K₂NaPuBr₆ (No. 14); r2SCAN+rVV10; cell volume V: 655.6 Å³; number of formula units Z: 2
Ni4InGaSn2 (Pmmm); PBE; cell volume V: 125.4 Å³; number of atoms in the cell: 8; volume per atom: 15.68 Å³
Pd2PtAu7Ag (Cm); r2SCAN; cell volume V: 369.4 Å³; number of atoms in the cell: 22; volume per atom: 16.79 Å³
GaSeBr (P3m1); r2SCAN+D4; cell volume V: 82.59 Å³; number of atoms in the cell: 3; volume per atom: 27.53 Å³
BNSO₅F₂ (No. 1); rev-vdW-DF2; cell volume V (10 atoms): 127.6 Å³
B₇NSb₆ (No. 119); PET-OMat-S (machine-learned potential); cell volume V: 461.0 Å³; number of atoms in the cell: 28
Fe₂Co (No. 67); PET-OMat-S (machine-learned potential); cell volume V: 136.7 Å³; number of formula units Z: 4
LaIrO₄ (No. 14); r2SCAN; cell volume V (24 atoms): 316.3 Å³